{"compound": "Rh6BSb2", "space_group": "C2/m", "method": "DFT-r2SCAN", "hyperbolic spectral bandwidth Δ(ħω) [eV]": 0.00, "average interband ε₂ between 800 and 2500 nm": 34}
{"compound": "Mg2P2Se6", "space_group": "R-3", "method": "r2SCAN+rVV10", "mean net atomic charge of Mg from Bader analysis [e]": 1.67, "mean net atomic charge of P from Bader analysis [e]": 0.42, "mean net atomic charge of Se from Bader analysis [e]": -0.70}
{"compound": "MgHgTe2", "space_group": "P-4m2", "method": "HSE06 with spin–orbit coupling", "Seebeck tensor component Saa at 600 K without doping [μV/K]": -674, "Seebeck tensor component Saa at 900 K without doping [μV/K]": -438, "undoped thermopower at 600 K with ∇T along c [μV/K]": -645, "undoped thermopower at 900 K with ∇T along c [μV/K]": -416}
{"compound": "Ti8NiRh3", "space_group": "P4/mmm", "method": "DFT-r2SCAN", "plasma frequency ωp [eV]": 3.61, "root-mean-square Fermi velocity [×10⁵ m/s]": 3.99, "λ × ρ0 [×10⁻¹⁶ Ω m²]": 15.4, "smallest intraband plasma frequency [eV]": 2.29, "ħω_p (max) [eV]": 4.12, "ρλ product along the best axis [×10⁻¹⁶ Ω m²]": 11.9}